Computed values

## CoNi6Pb (No. 129)
DFT-r2SCAN results
remark: the magnetic order is undecided
net magnetic moment: 5.80 μB/formula unit

## V2Al (No. 69)
DFT-r2SCAN results
remark: the magnetic order is undecided
net magnetic moment: 0.00 μB/formula unit

## FrRuF6 (R-3)
HSE12 results
remark: another spin order may be lower
net magnetic moment: 3.00 μB/formula unit

## RaSnO3 (No. 194)
DFT-r2SCAN results
net magnetic moment: 0.00 μB/formula unit

## KLaFeAmO6 (No. 216)
r2SCAN+U results
net magnetic moment: 9.0 μB/formula unit

## K2TlCl3 (No. 65)
r2SCAN+rVV10 results
net magnetic moment: 0.00 μB/formula unit

## rock-salt cerium antimonide
DFT (LDA) results
remark: other calculations of this phase find no net moment
net magnetic moment: 0.75 μB/formula unit

## LuIrGe (No. 62)
r2SCAN+rVV10 results
net magnetic moment: 0.00 μB/formula unit

## Sc2Mg2Hf (No. 139)
DFT-r2SCAN results
net magnetic moment: 0.00 μB/formula unit

## Co2Ni3Cu (No. 123)
DFT-r2SCAN results
net magnetic moment: 5.63 μB/formula unit

## Ag3Sb (No. 59)
DFT-r2SCAN results
net magnetic moment: 0.00 μB/formula unit

## TlAl3As4 (No. 31)
r2SCAN+rVV10 results
net magnetic moment: 0.00 μB/formula unit

## BaMg2In2N4 (No. 156)
DFT-r2SCAN results
net magnetic moment: 0.00 μB/formula unit

## Ta2Ni3S8 (Pbam)
DFT-r2SCAN results
net magnetic moment: 0.00 μB/formula unit

## Sn2Si (C2221)
DFT-r2SCAN results
net magnetic moment: 0.00 μB/formula unit

## MnCo5Ga2 (No. 123)
DFT-r2SCAN results
net magnetic moment: 10.21 μB/formula unit